Ba2LaNbO6 in C2/m, holes; HSE06 + SOC; absolute Seebeck coefficient S(T = 600 K) at doping level N = 1e+18 cm⁻³ 820 μV/K; absolute Seebeck coefficient S(T = 600 K) at doping level N = 1e+19 cm⁻³ 622 μV/K; absolute Seebeck coefficient S(T = 600 K) at doping level N = 1e+20 cm⁻³ 424 μV/K; absolute Seebeck coefficient S(T = 600 K) at doping level N = 1e+21 cm⁻³ 227 μV/K
wurtzite beryllium telluride in P6_3mc, hexagonal, holes in the valence band; r2SCAN + SOC; absolute Seebeck coefficient S(T = 600 K) at doping level N = 1e+18 cm⁻³ 497 μV/K; absolute Seebeck coefficient S(T = 600 K) at doping level N = 1e+19 cm⁻³ 305 μV/K; absolute Seebeck coefficient S(T = 600 K) at doping level N = 1e+20 cm⁻³ 151 μV/K; absolute Seebeck coefficient S(T = 600 K) at doping level N = 1e+21 cm⁻³ 47 μV/K
Li2P2S6 in C2/m, monoclinic, holes in the valence band; r2SCAN + SOC; absolute Seebeck coefficient S(T = 600 K) at doping level N = 1e+18 cm⁻³ 700 μV/K; absolute Seebeck coefficient S(T = 600 K) at doping level N = 1e+19 cm⁻³ 503 μV/K; absolute Seebeck coefficient S(T = 600 K) at doping level N = 1e+20 cm⁻³ 312 μV/K; absolute Seebeck coefficient S(T = 600 K) at doping level N = 1e+21 cm⁻³ 146 μV/K
Ag2SiTe2Se in Cmc2_1, orthorhombic, conduction electrons; HSE06 + SOC; absolute Seebeck coefficient S(T = 600 K) at doping level N = 1e+18 cm⁻³ -381 μV/K; absolute Seebeck coefficient S(T = 600 K) at doping level N = 1e+19 cm⁻³ -205 μV/K; absolute Seebeck coefficient S(T = 600 K) at doping level N = 1e+20 cm⁻³ -125 μV/K; absolute Seebeck coefficient S(T = 600 K) at doping level N = 1e+21 cm⁻³ -71 μV/K
InN2H5F2 in P2_1/c, monoclinic, conduction electrons; HSE06 + SOC; absolute Seebeck coefficient S(T = 600 K) at doping level N = 1e+18 cm⁻³ -480 μV/K; absolute Seebeck coefficient S(T = 600 K) at doping level N = 1e+19 cm⁻³ -285 μV/K; absolute Seebeck coefficient S(T = 600 K) at doping level N = 1e+20 cm⁻³ -115 μV/K
cobalt triphosphide skutterudite, conduction electrons; r2SCAN + SOC (remark: The undoped crystal's own electrons and holes change the coefficient by 10 μV/K or more up to 10²⁰ per cm³ at 300 K, up to 10²¹ at 600 K and up to 10²¹ at 900 K, and the second set's often at heavier doping and lower temperature too. Those values, of which some even have their sign reversed, hang on the overlap, and on giving electrons and holes the same relaxation time. r2SCAN can close a real gap. HSE06 gives these bands a gap of 0.17 eV); absolute Seebeck coefficient S(T = 600 K) at doping level N = 1e+18 cm⁻³ 7 μV/K; absolute Seebeck coefficient S(T = 600 K) at doping level N = 1e+19 cm⁻³ -5 μV/K; absolute Seebeck coefficient S(T = 600 K) at doping level N = 1e+20 cm⁻³ -101 μV/K; absolute Seebeck coefficient S(T = 600 K) at doping level N = 1e+21 cm⁻³ -154 μV/K
vendidaite (Al2(SO4)(OH)3Cl·6H2O), conduction electrons; r2SCAN + SOC; absolute Seebeck coefficient S(T = 600 K) at doping level N = 1e+18 cm⁻³ -495 μV/K; absolute Seebeck coefficient S(T = 600 K) at doping level N = 1e+19 cm⁻³ -299 μV/K; absolute Seebeck coefficient S(T = 600 K) at doping level N = 1e+20 cm⁻³ -126 μV/K
Rb3TlO3 in P21/c, electrons; HSE06 + SOC; absolute Seebeck coefficient S(T = 600 K) at doping level N = 1e+18 cm⁻³ -484 μV/K; absolute Seebeck coefficient S(T = 600 K) at doping level N = 1e+19 cm⁻³ -289 μV/K; absolute Seebeck coefficient S(T = 600 K) at doping level N = 1e+20 cm⁻³ -118 μV/K